Calculated properties

Formula, Symmetry, Functional, Result
Ag2HgSiO4, Fmm2, DFT (r2SCAN), number of electrons in occupied 4d states per Ag atom 9.9; band center ε_4d − E_VBM of occupied Ag states -1.92 eV; number of electrons in occupied 5d states per Hg atom 9.8; band center ε_5d − E_VBM of occupied Hg states -5.96 eV; number of electrons in occupied 3p states per Si atom 0.9; band center ε_3p − E_VBM of occupied Si states -4.88 eV
monoclinic Ge5Se6, C2/m, DFT (r2SCAN), number of electrons in occupied 4s states per Ge atom 1.8; occupied Ge 4s band centre relative to E_F -7.28 eV; number of electrons in occupied 4p states per Ge atom 2.0; number of electrons in occupied 4p states per Se atom 4.3; occupied Se 4p band centre relative to E_F -3.18 eV
GdNpPO, Pmc21, DFT (r2SCAN), number of electrons in occupied 5f states per Np atom 4.1; band center ε_5f − E_VBM of occupied Np states -0.89 eV; number of electrons in occupied 3p states per P atom 3.7; band center ε_3p − E_VBM of occupied P states -2.61 eV; number of electrons in occupied 2p states per O atom 4.7; band center ε_2p − E_VBM of occupied O states -5.60 eV
V2MnNi9, P4/mmm, DFT (r2SCAN), number of electrons in occupied 3d states per V atom 3.9; occupied V 3d band centre relative to E_F -3.04 eV; number of electrons in occupied 3d states per Mn atom 5.6; occupied Mn 3d band centre relative to E_F -2.97 eV; number of electrons in occupied 3d states per Ni atom 8.8; occupied Ni 3d band centre relative to E_F -2.44 eV
orthorhombic LaPd8Bi2, Immm, DFT (r2SCAN), number of electrons in occupied 6s states per Bi atom 1.8; occupied Bi 6s band centre relative to E_F -11.17 eV; number of electrons in occupied 6p states per Bi atom 3.1; occupied Bi 6p band centre relative to E_F -4.03 eV
orthorhombic NbPd2Pt, Pmmn, DFT (r2SCAN), number of electrons in occupied 4d states per Nb atom 4.0; occupied Nb 4d band centre relative to E_F -3.12 eV; number of electrons in occupied 4d states per Pd atom 9.2; occupied Pd 4d band centre relative to E_F -3.36 eV; number of electrons in occupied 5d states per Pt atom 8.9; occupied Pt 5d band centre relative to E_F -3.79 eV
triclinic Na4NiTeO6, P-1, r2SCAN+U, number of electrons in occupied 3d states per Ni atom 8.2; band center ε_3d − E_VBM of occupied Ni states -2.47 eV; number of electrons in occupied 5s states per Te atom 0.7; band center ε_5s − E_VBM of occupied Te states -9.19 eV; number of electrons in occupied 5p states per Te atom 1.3; band center ε_5p − E_VBM of occupied Te states -5.20 eV
trigonal Tl2GeAs2Te6, P-3, r2SCAN+rVV10, number of electrons in occupied 6s states per Tl atom 1.9; occupied Tl 6s band centre relative to E_F -5.01 eV; number of electrons in occupied 6p states per Tl atom 1.2; occupied Tl 6p band centre relative to E_F -3.94 eV; number of electrons in occupied 4s states per Ge atom 1.5; occupied Ge 4s band centre relative to E_F -8.97 eV
orthorhombic SrLaPd, Cmcm, r2SCAN+rVV10, number of electrons in occupied 5d states per La atom 2.2; occupied La 5d band centre relative to E_F -1.94 eV; number of electrons in occupied 4f states per La atom 0.2; occupied La 4f band centre relative to E_F -2.28 eV; number of electrons in occupied 4d states per Pd atom 9.3; occupied Pd 4d band centre relative to E_F -3.46 eV
tetragonal Zr2Rh2In, P4/mbm, DFT (r2SCAN), number of electrons in occupied 5p states per In atom 2.3; occupied In 5p band centre relative to E_F -2.79 eV
tetragonal LaNi9Si4, I4/mcm, DFT (r2SCAN), number of electrons in occupied 5d states per La atom 2.4; occupied La 5d band centre relative to E_F -3.16 eV; number of electrons in occupied 4f states per La atom 0.2; occupied La 4f band centre relative to E_F -2.17 eV; number of electrons in occupied 3d states per Ni atom 8.9; occupied Ni 3d band centre relative to E_F -2.23 eV
Sc2Hf2BiSb, I4mm, DFT (r2SCAN), number of electrons in occupied 3d states per Sc atom 1.9; occupied Sc 3d band centre relative to E_F -1.66 eV; number of electrons in occupied 5d states per Hf atom 3.2; occupied Hf 5d band centre relative to E_F -1.68 eV; number of electrons in occupied 6s states per Bi atom 1.6; occupied Bi 6s band centre relative to E_F -11.81 eV